Calculated properties

[HSE06] Ta9VO25 (I-4), (100) surface, ending in O over Ta (out of TaO), O (out of TaO2), half a plane of O, TaO (out of TaO2), O (out of TaO) and O, from the bulk band edges: VBM depth below vacuum = 6.72 eV
[r2SCAN] HgTi2O5 (P-1), (100) face: VBM depth below vacuum = 7.00 eV